Calculated properties

Compound & Symmetry & System & Method & Remark & Result \\
\hline
orthorhombic Sr$_{2}$ScInS$_{5}$ & Cmc2$_{1}$ & hole carriers & HSE06 + SOC & - & highest power factor over relaxation time (600 K) 12 ×10¹⁰ W/(m K² s); highest power factor over relaxation time (900 K) 20 ×10¹⁰ W/(m K² s) \\
Sc6Ni2Au & Immm & - & r2SCAN meta-GGA & - & unscreened plasma energy of free electrons 1.71 eV; least unscreened plasma energy over polarisations 1.53 eV; lowest plasmon 12.84 eV; plasmonic quality −ε1/ε2 at 633 nm 0.21; sunlight absorbed by an opaque piece 43 %; daylight through a 10 nm film 30 % \\
rhombohedral Cu$_{3}$VSeS$_{3}$ & R3m & conduction-band electrons & HSE06 + SOC & - & highest power factor over relaxation time (300 K) 18 ×10¹⁰ W/(m K² s); highest power factor over relaxation time (600 K) 33 ×10¹⁰ W/(m K² s); highest power factor over relaxation time (900 K) 38 ×10¹⁰ W/(m K² s) \\
orthorhombic barium dititanate (BaTi$_{2}$O$_{5}$) & Pnma & evaluated at temperature T = 600 K & r2SCAN meta-GGA & - & frequency below which heat is carried in 100 nm grains (50%) 81 cm-1; frequency below which heat is carried in 100 nm grains (90%) 531 cm-1 \\
tetragonal Ni$_{4}$Pt & I4/m & (121) slab & r2SCAN meta-GGA & - & surface energy 1.94 J/m2 \\
Ta2CrMn2Co & C2/m & - & vdW-DF-cx & - & calculated band gap 0.00 eV \\
K2Mg2AsBi & P4mm & Cu substituting for Mg, 1 in 8 & LDA+U & - & calculated widest gap near the Fermi level 0.280 eV; calculated gap between filled and empty levels 0.000 eV \\
La8PtAs3Te4 & R-3m & - & r2SCAN+rVV10 & - & nearest neighbours (La–Pt) 3.00 Å; nearest neighbours (La–As) 3.05 Å; nearest neighbours (La–Te) 3.27 Å \\
Pt2SnS6 & C2/m & N on S's site, site 4i at 0.33 0 0.9 & HSE06 hybrid DFT & - & transition level above valence band (0/-1) 1.12 eV; transition level below conduction band (0/-1) 0.80 eV \\
half-Heusler ThPtSn & - & (110) slab, ThPtSn termination above ThPtSn, from the bulk band edges & r2SCAN meta-GGA & - & surface ionization energy 3.94 eV \\
PbSb2O6 & P-31m & - & r2SCAN meta-GGA & - & electrons per atom (filled shells, Pb 6s) 1.9; band centre from the valence band top (filled shells, Pb 6s) -5.24 eV; electrons per atom (filled shells, Pb 6p) 0.8; band centre from the valence band top (filled shells, Pb 6p) -3.45 eV; electrons per atom (filled shells, Sb 5s) 0.7; band centre from the valence band top (filled shells, Sb 5s) -8.56 eV \\
orthorhombic LaMg$_{2}$CrN$_{4}$ & Pmn2$_{1}$ & - & r2SCAN meta-GGA & - & volume 13.9 Å³/atom \\
hexagonal Dy$_{3}$WO$_{6}$(BO$_{3}$) & P6$_{3}$ & evaluated at temperature T = 300 K & r2SCAN meta-GGA & - & lattice thermal conductivity 2.7 W/(m K); isotopically pure lattice thermal conductivity 2.7 W/(m K); lattice thermal conductivity in 100 nm grains 2.0 W/(m K); lattice thermal diffusivity 1.0 mm²/s; isochoric heat capacity 2.55 MJ/(m³ K); heat capacity weighted anharmonic linewidth percent of frequency 2.6 \\
monoclinic BaEu$_{2}$Cu$_{6}$Al$_{3}$ & C2/m & biaxially strained by +3.6% in the (010) plane & PBEsol+SOC & - & density of states within about 0.4 eV of the Fermi level 1.251 states/eV per atom; largest spin moment on one atom 6.531 μB; largest orbital moment on one atom, in size 0.378 μB \\
Au(111) in contact with CaTiO$_{3}$(100) & - & - & r2SCAN+rVV10 & this method failed a lab check: a work of adhesion's change between two substrates & work of separation 0.71 J/m²; work of adhesion (at most twice the metal's surface energy) 0.71 J/m²; contact angle 115 degrees \\
orthorhombic BaMnF$_{5}$ & P2$_{1}$2$_{1}$2$_{1}$ & evaluated at temperature T = 300 K & r2SCAN+U & - & cubic forces at classical thermal displacements percent of harmonic 20; four phonon percent of heat carrying phonons scattering 13; tunnelling percent of conductivity 34 \\
orthorhombic Ta$_{2}$NbGe & Cmcm & - & r2SCAN meta-GGA & - & colour CIELAB (L*) 78; colour CIELAB (a*) 1; colour CIELAB (b*) 0.00; colour CIELAB (C*) 1 \\
monoclinic ordered Mo$_{0.75}$W$_{0.25}$O$_{3}$ & Cm & under biaxial strain of +2.4% in the (001) plane, other dimensions fixed & HSE06+BSE & - & binding energy of the lowest direct exciton 0.509 eV \\
CsPbBrF2 & Cmcm & - & r2SCAN meta-GGA & - & energy above hull 25 meV/atom; cohesive energy 3.64 eV/atom; density 5.52 g/cm³; formation energy with spin-orbit coupling -2.252 eV/atom \\
TaTeCl9 & P-1 & - & r2SCAN+rVV10 & - & bulk over shear modulus 1.82; longitudinal sound speed 2.56 km/s; transverse sound speed 1.44 km/s; mean sound speed 1.60 km/s; Debye temperature 159 K; minimum lattice thermal conductivity 0.33 W/(m K) \\
cubic ordered ZnSe$_{0.75}$S$_{0.25}$ & P$\bar{4}$3m & 2p3/2 core orbital of zinc & HSE06 hybrid DFT & - & binding energy from the valence band top 1018.19 eV \\
monoclinic GeSeS & P2$_{1}$/c & point defect H$_\text{i}$ & r2SCAN+rVV10 with HSE06 band edges & further charges may be stable & zero phonon line (hole capture at charge -1) 1.72 eV; relaxation energy (hole capture at charge -1) 0.60 eV; emission peak if radiative (hole capture at charge -1) 1.12 eV; emission width at 300 K (hole capture at charge -1) 0.43 eV \\
tetragonal tin tetrafluoride (SnF$_{4}$) & I4$_{1}$md & - & r2SCAN meta-GGA & without LO-TO splitting & highest zone-center phonon 655 cm-1 \\
K2LiInAs2 & Cmce & In vacancy, in the growth that favours it most & r2SCAN+rVV10 with HSE06 band edges & - & formation energy with Fermi level at valence band top (charge +3) 1.34 eV; formation energy with Fermi level at valence band top (charge +2) 1.30 eV; formation energy with Fermi level at valence band top (charge +1) 1.49 eV; formation energy with Fermi level at valence band top (charge 0) 2.53 eV; formation energy with Fermi level at valence band top (charge -2) 3.74 eV; formation energy with Fermi level at valence band top (charge -3) 4.54 eV \\